{"compound": "ordered Ba0.25Ca0.75Au", "space_group": "No. 13", "method": "GGA-PBE", "formation energy per atom [eV/atom]": -0.77}
{"compound": "TaWMo2", "space_group": "No. 225", "method": "GGA-PBE", "remark": "doubtful: it includes the strain energy of another functional's geometry", "formation energy per atom [eV/atom]": -0.12}
{"compound": "MgGeO3", "space_group": "No. 167", "experiment": "MgGeO3 (phase not stated): formation enthalpy = -1208.3 kJ/mol (298 K)", "method": "HSE", "formation energy per atom [eV/atom]": -2.06}
{"compound": "Cu2ZnGeSe4", "space_group": "No. 112", "method": "r²SCAN", "formation energy per atom [eV/atom]": -0.42}
{"compound": "GdW2N4", "space_group": "No. 7", "method": "r²SCAN", "formation energy per atom [eV/atom]": -1.00}
{"compound": "Li9Cu5Si5", "space_group": "No. 82", "method": "r²SCAN", "formation energy per atom [eV/atom]": -0.24}
{"compound": "Ta2SiTe4", "space_group": "No. 14", "method": "r²SCAN", "formation energy per atom [eV/atom]": -0.45}
{"compound": "LiFeF4", "space_group": "No. 60", "method": "HSE", "formation energy per atom [eV/atom]": -2.81}
{"compound": "Nowotny–Juza LiMgAs", "method": "GGA-PBEsol", "formation energy per atom [eV/atom]": -0.73}
{"compound": "CsGdS4", "space_group": "No. 125", "method": "r²SCAN+rVV10", "formation energy per atom [eV/atom]": -1.46}
{"compound": "Sr4SnTe5", "space_group": "Imm2", "method": "r²SCAN", "formation energy per atom [eV/atom]": -1.67}
{"compound": "Li3B4", "space_group": "No. 166", "method": "r²SCAN+rVV10", "formation energy per atom [eV/atom]": -0.10}
{"compound": "NaGaH4", "space_group": "I-42m", "method": "r²SCAN", "formation energy per atom [eV/atom]": -0.16}
{"compound": "HfVWC2", "space_group": "R3m", "method": "GGA-PBE", "formation energy per atom [eV/atom]": -0.45}
{"compound": "Na2CoInH6", "space_group": "Fm-3m", "method": "r²SCAN", "formation energy per atom [eV/atom]": -0.10}
{"compound": "KCaBi", "space_group": "P-62m", "method": "r²SCAN+rVV10", "formation energy per atom [eV/atom]": -0.78}